Computed values

At the r²SCAN level, MgCu5 in Cmmm shows a Drude plasma energy ħΩ_p of 8.25 eV, a square root of the mean-square Fermi velocity of 10.5 ×10⁵ m/s, a ρ·λ of 7.76 ×10⁻¹⁶ Ω m², a plasma frequency along the direction where it is lowest of 8.05 eV, a largest intraband plasma frequency of 8.43 eV and a best-axis ρλ of 7.52 ×10⁻¹⁶ Ω m². At the r²SCAN level, Hf3Ir2Ga3 in P-62m shows an electronic density of states at the Fermi level N(EF) of 0.34 per eV per atom. According to r2SCAN+rVV10, a-SiAlGeBOx (Si:Al:Ge:B = 30:29:23:18) (remark: a learned potential made the glass) has a volumetric mass density of 2.749 g/cm^3, a Young's modulus of 67.320 GPa, an average number of nearest neighbors per cation of 3.936, an average bond length of 1.664 Å and a formation energy E_f of -2.616 eV atom⁻¹. According to r²SCAN, BaSc4O6 in Cmcm has an enthalpy of formation of -3.37 eV atom⁻¹. According to r2SCAN+rVV10, C8H7FO3 in C2 has a G of 6.0 GPa, a Young's modulus of 16.1 GPa, a Poisson ratio (ν) of 0.34, a ρ_calc of 1.57 g/cm^3, a bulk modulus of 15.9 GPa and a universal anisotropy factor AU of 5.6. At the r²SCAN level, ZrWSi in Pnma shows a G of 115 GPa, a Young's modulus of 288 GPa, a Poisson ratio (ν) of 0.26, a ρ_calc of 9.97 g/cm^3, a bulk modulus of 199 GPa and a universal anisotropy factor AU of 0.66. At the r2SCAN + SOC level, p-type transport in tin(II) phosphite in Cc shows a thermopower S with 1e+18 carriers/cm³ at 900 K of 711 μV/K, a thermopower S with 1e+19 carriers/cm³ at 900 K of 512 μV/K, a thermopower S with 1e+20 carriers/cm³ at 900 K of 316 μV/K and a thermopower S with 1e+21 carriers/cm³ at 900 K of 133 μV/K. At the r²SCAN level, TiTaVO6 in P4_2nm (remark: without LO-TO splitting) shows a highest-frequency Γ mode without LO–TO splitting of 834 1/cm. According to r²SCAN, Ag2SnSe2Te in Cmc2_1 (remark: doubtful: the gap is so narrow that the bands may be inverted) has a conduction-band effective mass of 0.05 m_e. According to HSE06, ZrV2F8 in C2/m has a calculated band-gap energy of 2.98 eV. According to r²SCAN, YMgIn in P6_3/mmc has an abs. cross section per particle volume (small sphere in water, 400–700 nm) of 12 μm²/μm³ and an abs. cross section per particle volume (small sphere in water, 700–1350 nm) of 3.6 μm²/μm³. At the r²SCAN level, Pd2Au2Zn3 in C2/m (remark: metallic, and in good metals electrons carry most of the heat) shows a Pugh ratio (K/G) of 3.43, a longitudinal sound velocity vL of 3.92 km/s, a speed of sound (transverse waves) of 1.80 km/s, a vm of 2.02 km/s, a θD of 240 K and a minimal lattice thermal conductivity (k_min) of 0.66 W/m·K. At the r²SCAN level, TiSnO4 in Pca2_1 (2 + 2 superlattice) shows an average nearest-neighbor distance around Sn (CN = 6) of 2.069 Å. At the PET-OMat-S (machine-learned potential) level, CaEuSn4 in P2/m shows a highest phonon frequency at q = 0 for the cell used in the calculation of 160.2 1/cm and a ΔH_mix relative to CaSn2 (P-3m1) and EuSn2 (P-3m1) of 3.369 meV per atom. At the r²SCAN level, La2RhGe in P2_1/m shows a L* of 73, an a* coordinate in CIELAB color space of 3, a CIELAB yellow-blue coordinate b* of 0.00 and a chroma (C*ab) of 3. At the r2SCAN+U level, Cs3Mn3V4O16 in P-1 shows a valence band edge splitting ΔEv between spin channels of 1.49 eV and an absolute difference between majority- and minority-spin CBM energies of 1.23 eV.